DFT results

Compound	Symmetry	Functional	Result
Fe$_5$Ta$_4$Ti	P4/mmm	DFT (r2SCAN)	E$_{hull}$ 43 meV per atom; E$_{coh}$ 6.06 eV per atom; electronic DOS g(E$_F$) 0.61 per eV per atom; bare electronic specific heat coefficient γ 14.4 mJ/(mol K²); calculated density 12.35 g cm⁻³; formation energy per atom including spin-orbit coupling -0.092 eV per atom
Pt$_2$Y$_3$Ca$_2$	C2/m	DFT (r2SCAN)	E$_{hull}$ 32 meV per atom; E$_{coh}$ 4.78 eV per atom; electronic DOS g(E$_F$) 0.58 per eV per atom; bare electronic specific heat coefficient γ 9.52 mJ/(mol K²); calculated density 6.18 g cm⁻³; formation energy per atom including spin-orbit coupling -0.778 eV per atom
Zn$_3$Ag$_2$Sc$_3$	P$\bar{6}$2m	DFT (r2SCAN)	E$_{hull}$ 150 meV per atom; E$_{coh}$ 2.99 eV per atom; electronic DOS g(E$_F$) 0.75 per eV per atom; bare electronic specific heat coefficient γ 14.16 mJ/(mol K²); calculated density 5.99 g cm⁻³
CoTaTe3	P21/m	r2SCAN+rVV10	E$_{hull}$ 44 meV per atom; E$_{coh}$ 4.47 eV per atom; electronic DOS g(E$_F$) 0.35 per eV per atom; bare electronic specific heat coefficient γ 4.15 mJ/(mol K²); calculated density 8.00 g cm⁻³; formation energy per atom including spin-orbit coupling -0.294 eV per atom
Pt$_5$Pd$_6$Mn	Cmmm	DFT (r2SCAN)	E$_{hull}$ 26 meV per atom; E$_{coh}$ 4.85 eV per atom; electronic DOS g(E$_F$) 1.32 per eV per atom; bare electronic specific heat coefficient γ 37.3 mJ/(mol K²); calculated density 15.39 g cm⁻³; formation energy per atom including spin-orbit coupling -0.169 eV per atom
Co$_2$Ti$_2$Sc	P4/mbm	DFT (r2SCAN)	E$_{hull}$ 192 meV per atom; E$_{coh}$ 4.70 eV per atom; electronic DOS g(E$_F$) 0.88 per eV per atom; bare electronic specific heat coefficient γ 10.35 mJ/(mol K²); calculated density 5.68 g cm⁻³
GaAu$_3$Mn	Cmcm	DFT (r2SCAN)	E$_{hull}$ 56 meV per atom; E$_{coh}$ 3.48 eV per atom; electronic DOS g(E$_F$) 0.23 per eV per atom; bare electronic specific heat coefficient γ 2.70 mJ/(mol K²); calculated density 14.23 g cm⁻³; formation energy per atom including spin-orbit coupling -0.224 eV per atom
MgTiIn	Pmmn	DFT (r2SCAN)	E$_{hull}$ 55 meV per atom; E$_{coh}$ 3.06 eV per atom; electronic DOS g(E$_F$) 0.41 per eV per atom; bare electronic specific heat coefficient γ 2.91 mJ/(mol K²); calculated density 5.12 g cm⁻³